Computed values

crystal; symmetry; theory; remark; result
HfRhCu2; F-43m; r2SCAN+rVV10; -; net magnetic moment 0.00 μB/formula unit
Rh3TlAl2; P4/mmm; GGA-PBEsol; -; total spin moment 0.00 μB/formula unit
orthorhombic SiTe2; #43; HSE; -; total magnetic moment per formula unit 0.00 μB
Mg3Sb2As4; P-3m1; r2SCAN+rVV10; -; magnetic moment 0.00 μB/formula unit
triclinic CH3O2N; #2; r2SCAN+D4; -; total spin moment 0.00 μB per formula unit
Ta4CoCuAl4; Amm2; r2SCAN+rVV10; another spin order may be lower; magnetic moment per formula unit 1.61 μB
Mg2AlNbO6; R3; LDA; -; net magnetic moment 0.00 μB per formula unit
monoclinic RbSc13Ti6S32; #10; r2SCAN+rVV10; -; total magnetic moment 0.00 μB per formula unit